Simulation summary

When CrMoP2 [P-6m2, No. 187] (P-6m2 ordering, 6% unlike pairs) is calculated with HSE06 hybrid DFT (remark: doubtful: it includes the strain energy of another functional's geometry), the E − E(P-6m2 order, 12% unlike pairs) is 2.965 meV/atom.